## hexagonal RbCdP (P-6m2)
PET-OMat-S (machine-learned potential) results
lowest optical phonon at the zone centre (negative if imaginary): 64.49 cm⁻¹

## RuAg3Cu4 (P2/m)
DFT-PBEsol results
mean distance from the Ru site to its 12 nearest neighbours: 2.727 Å

## cubic calcium indate (Fd-3m), valence-band holes
HSE06 with spin–orbit coupling results
Seebeck coefficient at 900 K (doping 1e+18 per cm³): 888 μV/K
Seebeck coefficient at 900 K (doping 1e+19 per cm³): 690 μV/K
Seebeck coefficient at 900 K (doping 1e+20 per cm³): 491 μV/K
Seebeck coefficient at 900 K (doping 1e+21 per cm³): 292 μV/K

## C12H12CuN10O6 (P-1)
r²SCAN+rVV10 results
magnetisation: 0.029 T

## Sr2FeAlO5 (Cmc21)
r²SCAN+U results
electron density of states mass: 5.9 m_e
effective density of conduction states at 300 K: 3.6e+20 per cm³
distance to the next conduction band of its spin: 0.00 eV
hole mass: 4.5 m_e
hole density of states mass: 6.3 m_e
effective density of valence states at 300 K: 4e+20 per cm³

## tetragonal Sn(100)/tetragonal MnF2(101) stack
r²SCAN+rVV10 results
remark: this method failed a lab check: work of separation
work of separation: 0.39 J/m²

## tetragonal Cu3Fe3Ga2Se8 (P-4)
DFT-r2SCAN results
energy of formation: -0.44 eV per atom

## cubic perovskite AgMgF3 (Pm-3m)
DFT-r2SCAN results
electrons per atom (filled shells, Ag 4d): 10
band centre from the valence band top (filled shells, Ag 4d): -0.40 eV
electrons per atom (filled shells, F 2p): 5.8
band centre from the valence band top (filled shells, F 2p): -3.09 eV

## La3Ti2Ge2Si2N11 (P42bc), (110) surface
DFT-r2SCAN results
surface energy: 1.67 J/m²

## monoclinic C12H10Br2CdN4S2 (C2/c)
r²SCAN+rVV10 results
elastic constant (C44): 5.2 GPa
elastic constant (C55): 3.8 GPa
elastic constant (C66): 6.1 GPa
elastic constant (C15): -0.4 GPa
elastic constant (C25): -2.6 GPa
elastic constant (C35): 0.1 GPa

## monoclinic KMo2P3O14 (P2_1)
DFT-r2SCAN results
mean Bader basin volume (K): 21.4 Å³
mean Bader basin volume (Mo): 9.1 Å³
mean Bader basin volume (P): 2.8 Å³
mean Bader basin volume (O): 16.9 Å³

## monoclinic AgAtCl2 (C2/m)
DFT-HSE06 results
theoretical band gap: 1.38 eV

## monoclinic Bi3SbTe6 (P2_1/m), valence-band holes
r²SCAN with spin–orbit coupling results
remark: The undoped crystal's own electrons and holes change the coefficient by 10 μV/K or more up to 10¹⁹ per cm³ at 600 K and up to 10²⁰ at 900 K, and the second set's often at heavier doping and lower temperature too. Those values, of which some even have their sign reversed, hang on the gap, and on giving electrons and holes the same relaxation time. r2SCAN usually makes a gap too narrow. HSE06 gives these bands a gap of 0.48 eV
Seebeck coefficient at 600 K (doping 1e+19 per cm³): 240 μV/K
Seebeck coefficient at 600 K (doping 1e+20 per cm³): 232 μV/K

## CrGeS3 (R-3)
r²SCAN+rVV10 results
band centre from the valence band top (filled shells, S 3p): -2.72 eV

## cubic LiCe(BH4)3Cl (I-43m)
DFT-r2SCAN results
net moment: 0.06 μB per atom

## tetragonal aluminum arsenate (I4_1md)
DFT-r2SCAN results
hole mass (in the ab plane): 1.3 m_e
hole mass (along c): 2.0 m_e